Computed values

| Formula | Space group | Functional | Net magnetic moment [μB per formula unit] |
|---|---|---|---|
| Ti₄FeGe₃ | I4/mcm | r2SCAN | 0.00 |
| Ca₅InAl₅ | P-6m2 | r2SCAN | 0.00 |